{"formula": "CsHS2V2", "sg": "P-3m1", "xc": "r²SCAN+rVV10", "volume of the unit cell (Z = 1) [Å³]": 110.9}
{"formula": "AlAu2Mg", "sg": "I4/mmm", "xc": "optPBE-vdW", "unit cell volume [Å³]": 138.7, "number of atoms in the cell": 8, "volume per atom [Å³]": 17.33}
{"formula": "GaAl3As2SbP", "sg": "Pm", "xc": "PBEsol", "cell volume V [Å³]": 189.1, "number of formula units Z": 1, "volume per atom [Å³]": 23.64}
{"formula": "O6PbSrTi2", "sg": "Fm-3m", "xc": "SevenNet-0+D3(BJ) (machine-learned potential)", "unit cell volume [Å³]": 485.8, "number of formula units Z": 4}
{"formula": "Be2N3P", "sg": "Cmc2_1", "xc": "r2SCAN", "volume of the conventional unit cell (24 atoms) [Å³]": 187.4}
{"formula": "AlMnO3", "sg": "P-1", "xc": "r²SCAN+U", "unit-cell volume [Å³]": 94.20, "number of formula units Z": 2}
{"formula": "AsGa3Mo3Si2", "sg": "C2", "xc": "r²SCAN+rVV10", "volume of the unit cell [Å³]": 259.0, "number of formula units Z": 2, "volume per atom [Å³]": 14.39}
{"formula": "Co2O8PaU", "sg": "I-4m2", "xc": "r²SCAN+U", "unit cell volume (Z = 2) [Å³]": 315.4}